Calculated properties

Calculations on LaNiAs (lanthanum nickel arsenide) (P63/mmc, No. 194) with DFT-HSE06 yield an E_f of -1.25 eV atom⁻¹. Calculations on InAl5AsSb5 (P3m1, No. 156) with DFT-PBEsol yield an E_f of -0.13 eV atom⁻¹. With DFT-r2SCAN, we obtain for KTa36W4Te10 (potassium tantalum tungsten telluride) (I4/m, No. 87) (no spin) an E_f of -0.17 eV atom⁻¹. Calculations on Tl3Bi3TiS8 (R-3m) with r²SCAN+rVV10 yield an E_f of -0.67 eV atom⁻¹. Calculations on In2Al2AsSb3 (P3m1, No. 156) with PET-MAD-S 1.6+D3(BJ) (machine-learned potential) yield an E_f of -0.25 eV atom⁻¹. Calculations on K2FeO2F4 (C2/m, No. 12) with DFT-PBEsol yield an E_f of -1.83 eV atom⁻¹. With DFT-r2SCAN, we obtain for TmOsH5 (thulium osmium hydride) (Cmcm, No. 63) an E_f of -0.49 eV atom⁻¹. With DFT-r2SCAN, we obtain for copper tantalum telluride (Pc, No. 7) an E_f of -0.04 eV atom⁻¹. Calculations on ZrSO (Pnma, No. 62) with r²SCAN+rVV10 yield an E_f of -2.77 eV atom⁻¹. With DFT-r2SCAN, we obtain for Mg3Si9B36C (R3m, No. 160) an E_f of -0.14 eV atom⁻¹. With DFT-r2SCAN, we obtain for CoNi3Cu2 intermetallic (P3m1, No. 156) an E_f of 0.01 eV atom⁻¹. Calculations on Ba5In4Po4S7 (Imm2) with r²SCAN+rVV10 yield an E_f of -1.49 eV atom⁻¹. With DFT-r2SCAN, we obtain for Ca6P2NS (P21/c) an E_f of -1.36 eV atom⁻¹. Calculations on HfSH2 (R3m, No. 160) with DFT (LDA) yield an E_f of -1.11 eV atom⁻¹. Calculations on C12H32N2O20P4Sn6 (P-1, No. 2) with r²SCAN+rVV10 yield an E_f of -0.92 eV atom⁻¹. Calculations on TiPtCuAu intermetallic (I-4m2, No. 119) with DFT-r2SCAN yield an E_f of -0.51 eV atom⁻¹. Calculations on ordered TaSi0.75Ge0.25 (C2/m, No. 12) with DFT (LDA) (remark: doubtful: it includes the strain energy of another functional's geometry) yield an E_f of -0.26 eV atom⁻¹. With SCAN, we obtain for HfGe7N8O4 (Imm2, No. 44) (remark: doubtful: it includes the strain energy of another functional's geometry) an E_f of -0.62 eV atom⁻¹. Calculations on SrPd2Ga4 intermetallic (Pnma, No. 62) with DFT-r2SCAN yield an E_f of -0.63 eV atom⁻¹. With DFT-r2SCAN, we obtain for Li2GaAlSi2 (lithium gallium aluminum silicide) (P-4m2, No. 115) an E_f of -0.24 eV atom⁻¹. With DFT-PBEsol, we obtain for Sc2OS (R-3m, No. 166) an E_f of -2.44 eV atom⁻¹. With DFT-PBEsol, we obtain for HgAlTlSnBr4 (Cm) an E_f of -0.63 eV atom⁻¹. Calculations on Rh5PdGa6 (Immm) with DFT-r2SCAN yield an E_f of -0.68 eV atom⁻¹. With DFT-r2SCAN, we obtain for BeW6O12 (beryllium tungsten oxide) (R-3, No. 148) an E_f of -2.12 eV atom⁻¹.